First-principles data

r2SCAN gives zinc molybdate (ZnMoO4) (P21/c) an isochoric heat capacity (50 K) of 24.6 J/(mol K), an isochoric heat capacity (100 K) of 57.0 J/(mol K), an isochoric heat capacity (200 K) of 93.6 J/(mol K), an isochoric heat capacity (298 K) of 112.8 J/(mol K), an isochoric heat capacity (600 K) of 136.2 J/(mol K) and an isochoric heat capacity (1000 K) of 144.6 J/(mol K). r2SCAN gives Pd2ZnIn4 (R-3m) an energy above hull of 79 meV/atom, a cohesive energy of 3.11 eV/atom, a states at Fermi level of 0.39 per eV per atom, an unenhanced Sommerfeld coefficient of 6.44 mJ/(mol K²) and a density of 8.19 g/cm³. r2SCAN gives BaSr2Cd4 (Immm) an energy above hull of 23 meV/atom, a cohesive energy of 1.75 eV/atom, a states at Fermi level of 0.89 per eV per atom, an unenhanced Sommerfeld coefficient of 14.70 mJ/(mol K²) and a density of 5.22 g/cm³. r2SCAN gives LaCo2Ge2 (P4/nmm) an energy above hull of 78 meV/atom, a cohesive energy of 4.69 eV/atom, a states at Fermi level of 0.73 per eV per atom, an unenhanced Sommerfeld coefficient of 8.55 mJ/(mol K²) and a density of 7.80 g/cm³. r2SCAN predicts that Mg2Pd4Ag3 (C2/m) has an energy above hull of 34 meV/atom, a cohesive energy of 3.52 eV/atom, a states at Fermi level of 0.28 per eV per atom, an unenhanced Sommerfeld coefficient of 5.94 mJ/(mol K²) and a density of 9.19 g/cm³. PBEsol+DMFT gives Y2Pd2Ge (Immm) an electronic heat capacity coefficient γ of 5.215 mJ/(mol K²). r²SCAN+U predicts that LaCrIrO6 (P-31c) has an isochoric heat capacity (50 K) of 31.5 J/(mol K), an isochoric heat capacity (100 K) of 70.2 J/(mol K), an isochoric heat capacity (200 K) of 135.0 J/(mol K), an isochoric heat capacity (298 K) of 171.9 J/(mol K), an isochoric heat capacity (600 K) of 208.8 J/(mol K) and an isochoric heat capacity (1000 K) of 218.7 J/(mol K). r²SCAN+rVV10 gives Y5GeBi4 (I4/m) an energy above hull of 51 meV/atom, a cohesive energy of 4.66 eV/atom, a states at Fermi level of 0.26 per eV per atom, an unenhanced Sommerfeld coefficient of 6.2 mJ/(mol K²), a density of 7.51 g/cm³ and a formation energy with spin-orbit coupling of -1.063 eV/atom. PBEsol+DMFT gives a (10-10) film of Y6MnSn2 (about 14 Å thick (on the ordered crystal's own axes), with Pb for the outermost Sn) an electronic heat capacity coefficient γ of 25.110 mJ/(mol K²). r2SCAN gives La2Pd4CuZn3 (P-4m2) an energy above hull of 45 meV/atom, a cohesive energy of 3.87 eV/atom, a states at Fermi level of 0.45 per eV per atom, an unenhanced Sommerfeld coefficient of 10.6 mJ/(mol K²) and a density of 8.42 g/cm³. r2SCAN gives PtCuIn4 (P4/mmm) an energy above hull of 0.0 meV/atom, a cohesive energy of 3.54 eV/atom, a states at Fermi level of 0.34 per eV per atom, an unenhanced Sommerfeld coefficient of 4.86 mJ/(mol K²), a density of 9.29 g/cm³ and a formation energy with spin-orbit coupling of -0.335 eV/atom. r²SCAN+rVV10 predicts that CdCON2H4Cl2 (P-1) has a vibrational entropy (50 K) of 30 J/(mol K), a vibrational entropy (100 K) of 78 J/(mol K), a vibrational entropy (200 K) of 154 J/(mol K), a vibrational entropy (298 K) of 211 J/(mol K), a vibrational entropy (600 K) of 336 J/(mol K) and a vibrational entropy (1000 K) of 444 J/(mol K).